DFT results

| Compound | Symmetry | Method | Result |
|---|---|---|---|
| RhSnS | P2₁/c, monoclinic | r²SCAN+rVV10 | unit cell volume (Z = 4) 222.4 Å³; volume per atom 18.53 Å³ |
| LaPtGaSi | Cmcm, orthorhombic | MACE-MPA-0 (machine-learned potential) | cell volume V (Z = 4) 334.3 Å³ |